When Rh2AuSn4 in R-3m is calculated with DFT (r2SCAN), the interband ε2 at 0.5 eV is 39, the interband ε2 at 0.75 eV is 44, the interband ε2 at 1 eV is 20, the interband ε2 at 1.25 eV is 18, the interband ε2 at 1.5 eV is 17 and the interband ε2 at 2 eV is 15. When Ga2Pt2Ti in Pmmn is calculated with DFT (r2SCAN), the interband ε2 at 0.5 eV is 41, the interband ε2 at 0.75 eV is 40, the interband ε2 at 1 eV is 31, the interband ε2 at 1.25 eV is 24, the interband ε2 at 1.5 eV is 25 and the interband ε2 at 2 eV is 21. When Lu5Si3B in P63/mcm is calculated with DFT (r2SCAN), the interband ε2 at 3 eV is 12 and the interband ε2 at 5 eV is 7.5. When In6LaCa5 in Cmmm is calculated with DFT (r2SCAN), the interband ε2 at 3 eV is 8.4 and the interband ε2 at 5 eV is 4.2. When Cd3Lu in Cmcm is calculated with DFT (r2SCAN), the interband ε2 at 3 eV is 13 and the interband ε2 at 5 eV is 5.2. We ran DFT (r2SCAN) on Pt5NiSc4 in C2/m and found that its interband ε2 at 3 eV is 14 and its interband ε2 at 5 eV is 9.0. When Cu7Pd5 in C2/m is calculated with DFT (r2SCAN), the interband ε2 at 3 eV is 10 and the interband ε2 at 5 eV is 5.9. We ran DFT (r2SCAN) on Bi2Pd9Hf in P4/mmm and found that its interband ε2 at 3 eV is 15 and its interband ε2 at 5 eV is 7.5.